Computed values

Formula  Symmetry  Method  Result
orthorhombic Ag2PdPt5  No. 38  HSE06  conventional cell volume (Z = 2) 250.5 Å³
orthorhombic Ca2Ga3Al  No. 69  r2SCAN  conventional cell volume 1114 Å³; number of formula units Z 8; volume per atom 23.21 Å³